Simulation summary

## Be1 S2 Zn1 [No. 8], p-type conduction
r2SCAN + SOC results
peak relaxation-time-normalized power factor at 300 K: 11 ×10¹⁰ W/(m K² s)
peak relaxation-time-normalized power factor at 600 K: 34 ×10¹⁰ W/(m K² s)
peak relaxation-time-normalized power factor at 900 K: 59 ×10¹⁰ W/(m K² s)

## Pd1 S6 Ta2 [No. 12], n-type carriers
r2SCAN + SOC results
remark: The undoped crystal's own electrons and holes change the coefficient by 10 μV/K or more up to 10²⁰ per cm³ at 300 K, up to 10²⁰ at 600 K and up to 10²¹ at 900 K, and the second set's often at heavier doping and lower temperature too. Those values hang on the overlap, and on giving electrons and holes the same relaxation time. r2SCAN can close a real gap. HSE06 gives these bands a gap of 0.32 eV
peak relaxation-time-normalized power factor at 300 K: 18 ×10¹⁰ W/(m K² s)
peak relaxation-time-normalized power factor at 600 K: 26 ×10¹⁰ W/(m K² s)
peak relaxation-time-normalized power factor at 900 K: 30 ×10¹⁰ W/(m K² s)

## Zr2TiSnO8 [P2], holes
r2SCAN + SOC results
peak relaxation-time-normalized power factor at 300 K: 18 ×10¹⁰ W/(m K² s)
peak relaxation-time-normalized power factor at 600 K: 29 ×10¹⁰ W/(m K² s)
peak relaxation-time-normalized power factor at 900 K: 32 ×10¹⁰ W/(m K² s)

## O6 Pt1 Y2 Zn1 [No. 14], n-type carriers
r2SCAN + SOC results
peak relaxation-time-normalized power factor at 300 K: 12 ×10¹⁰ W/(m K² s)
peak relaxation-time-normalized power factor at 600 K: 30 ×10¹⁰ W/(m K² s)
peak relaxation-time-normalized power factor at 900 K: 41 ×10¹⁰ W/(m K² s)

## La2Ti2O7 [C2/m], holes
HSE06 + SOC results
peak relaxation-time-normalized power factor at 300 K: 16 ×10¹⁰ W/(m K² s)
peak relaxation-time-normalized power factor at 600 K: 25 ×10¹⁰ W/(m K² s)
peak relaxation-time-normalized power factor at 900 K: 28 ×10¹⁰ W/(m K² s)

## Cs1 Na1 Se1 [No. 129], n-type carriers
r2SCAN + SOC results
maximum power factor divided by relaxation time at 600 K with a Seebeck coefficient magnitude of at least 100 μV/K: 14 ×10¹⁰ W/(m K² s)

## Ba1 Mg5 Si3 [No. 63], p-type conduction
r2SCAN + SOC results
remark: The undoped crystal's own electrons and holes change the coefficient by 10 μV/K or more up to 10¹⁹ per cm³ at 300 K, up to 10²⁰ at 600 K and up to 10²⁰ at 900 K, and the second set's often at heavier doping and lower temperature too. Those values, of which some even have their sign reversed, hang on the overlap, and on giving electrons and holes the same relaxation time. r2SCAN can close a real gap. HSE06 gives these bands a gap of 0.07 eV
peak relaxation-time-normalized power factor at 300 K: 9.1 ×10¹⁰ W/(m K² s)
peak relaxation-time-normalized power factor at 600 K: 24 ×10¹⁰ W/(m K² s)
peak relaxation-time-normalized power factor at 900 K: 39 ×10¹⁰ W/(m K² s)

## Ag2In2Te3Se [C2], holes
r2SCAN + SOC results
remark: The undoped crystal's own electrons and holes change the coefficient by 10 μV/K or more up to 10¹⁸ per cm³ at 600 K and up to 10¹⁹ at 900 K, and the second set's often at heavier doping and lower temperature too. Those values, of which some even have their sign reversed, hang on the gap, and on giving electrons and holes the same relaxation time. r2SCAN usually makes a gap too narrow. HSE06 gives these bands a gap of 0.79 eV
peak relaxation-time-normalized power factor at 300 K: 5.4 ×10¹⁰ W/(m K² s)
peak relaxation-time-normalized power factor at 600 K: 17 ×10¹⁰ W/(m K² s)
peak relaxation-time-normalized power factor at 900 K: 30 ×10¹⁰ W/(m K² s)